Calculated properties

With r²SCAN+rVV10, we obtain for AuGe2Se2 (C2/m) a color coordinate L* of 71, a CIE a* of 2, a b* value of 1 and a CIELAB chroma of 2.
Calculations on ScZrCuZn (F-43m) with r2SCAN yield a color coordinate L* of 72, a CIE a* of 4, a b* value of 5 and a CIELAB chroma of 6.
Calculations on Sr2PdZn4Ga3 (P-4m2) with r2SCAN yield a color coordinate L* of 83, a CIE a* of -6, a b* value of 6 and a CIELAB chroma of 9.
With r2SCAN, we obtain for LaZnIn4 (P21/m) a color coordinate L* of 85, a CIE a* of 0.00, a b* value of -1 and a CIELAB chroma of 1.
With r2SCAN, we obtain for LaScGe3 (P63/mmc) a color coordinate L* of 75, a CIE a* of 3, a b* value of -1 and a CIELAB chroma of 3.
Calculations on Sc6SiP2S3 (C2/m) with r2SCAN yield a color coordinate L* of 66, a CIE a* of 0.00, a b* value of 3 and a CIELAB chroma of 3.
With r2SCAN, we obtain for Ir6GaAl5 (Cmmm) a color coordinate L* of 72, a CIE a* of 2, a b* value of 3 and a CIELAB chroma of 4.
With r2SCAN, we obtain for La2Au4Zn3Al (P-4m2) a color coordinate L* of 82, a CIE a* of 1, a b* value of 1 and a CIELAB chroma of 2.